BeCu2SiTe4 in I-42m, lithium substituting for beryllium by r²SCAN+rVV10 with HSE06 band edges => acceptor ionization energy (0/−1) 0.04 eV, (0/−1) acceptor level below the conduction band 0.78 eV
baddeleyite-type hafnium(IV) oxide, fluorine interstitial next to tin substituting for hafnium by HSE06 (remark: Sn_Hf–F_i can rearrange into a lower defect) => acceptor ionization energy (0/−1) 1.18 eV, (0/−1) acceptor level below the conduction band 4.51 eV, (−1/−3) transition level above the valence band 4.51 eV, (−1/−3) transition level below the conduction band 1.18 eV